Computed values

Q: What does the study of doping limits (r2SCAN+rVV10, against HSE06's band edges) give for Se2S [C2]?
A: The p-type doping limit relative to the valence band maximum is -0.48 eV.

Task: estimate the the study of doping limits (r2SCAN+rVV10, against HSE06's band edges) result for Bi2SeS2 [Pnma].
Answer: p-type doping limit relative to the valence band maximum 0.41 eV, n-type pinning energy below the CBM 0.10 eV and larger of the doping-limit offsets EC − E_lim(n) and E_lim(p) − EV 0.41 eV

Q: What does the study of doping limits (r2SCAN, against HSE06's band edges) give for CdSiP2 [I-42d]?
A: The p-type doping limit relative to the valence band maximum is -0.07 eV and the n-type pinning energy below the CBM is -0.091 eV.

Task: estimate the the study of doping limits (r2SCAN+rVV10, against HSE06's band edges) result for cubic ZnS.
Answer: p-type doping limit relative to the valence band maximum -0.41 eV and n-type pinning energy below the CBM 0.191 eV

Task: estimate the the study of doping limits (r2SCAN, against HSE06's band edges) result for BaSnTeO6 [P312].
Answer: p-type doping limit relative to the valence band maximum 1.91 eV and n-type pinning energy below the CBM 0.21 eV

Q: What does the study of doping limits (r2SCAN, against HSE06's band edges) give for Ag2CuPS4 [I-42m]?
A: The p-type doping limit relative to the valence band maximum is -0.66 eV and the n-type pinning energy below the CBM is 0.84 eV.